r2SCAN+rVV10 gives HgSbI in C2/m a volume of the conventional unit cell of 422.0 Å³ and a number of formula units Z of 4.

SevenNet-0+D3(BJ) (machine-learned potential) gives In2GaAlN4 in I-4 a volume of the conventional unit cell of 210.5 Å³, a number of formula units Z of 2 and a volume per atom of 13.16 Å³.

r2SCAN predicts that NiPd2Si4 in C2/m, #12 has a volume of the conventional unit cell (Z = 2) of 204.7 Å³.

optB88-vdW predicts that Lu3N2 in P-3m1, #164 has a volume of the conventional unit cell of 82.04 Å³ and a number of atoms in the cell of 5.

PET-OMat-S (machine-learned potential) gives Co2CuAl3 in P4/mmm, #123 a volume of the conventional unit cell (6 atoms) of 72.98 Å³ and a volume per atom of 12.16 Å³.

r2SCAN gives Rb2Ti2O5 in C2/m, #12 a volume of the conventional unit cell (Z = 2) of 298.8 Å³ and a volume per atom of 16.60 Å³.

MS2 predicts that wurtzite AlN in P63mc, #186 has a volume of the conventional unit cell of 41.89 Å³ and a number of atoms in the cell of 4.

r2SCAN predicts that CsBC8 in P63/mmc has a volume of the conventional unit cell (40 atoms) of 610.8 Å³.

SevenNet-0 (machine-learned potential) predicts that YSc2In2N5 in Immm, #71 has a volume of the conventional unit cell (Z = 2) of 256.4 Å³ and a volume per atom of 12.82 Å³.

PET-OMat-S (machine-learned potential) predicts that HfWNb2C4 in Pmmm, #47 has a volume of the conventional unit cell (Z = 1) of 91.39 Å³ and a volume per atom of 11.42 Å³.

PBE predicts that Pt6Ge2Si in P-6, #174 has a volume of the conventional unit cell (9 atoms) of 140.0 Å³ and a volume per atom of 15.56 Å³.

r2SCAN predicts that La2ThIr3C3 in Pmmm has a volume of the conventional unit cell (Z = 1) of 170.9 Å³ and a volume per atom of 18.99 Å³.

PBEsol predicts that ScAgPtZn in F-43m, #216 has a volume of the conventional unit cell of 258.8 Å³ and a number of atoms in the cell of 16.

r2SCAN gives SrRuGeF in P4/nmm, #129 a volume of the conventional unit cell of 152.3 Å³ and a number of formula units Z of 2.

LDA gives LuCuGe in P63mc, #186 a volume of the conventional unit cell of 100.7 Å³ and a number of formula units Z of 2.

r2SCAN+rVV10 predicts that (NH4)2PdCl6 in Fm-3m has a volume of the conventional unit cell of 911.9 Å³ and a number of atoms in the cell of 68.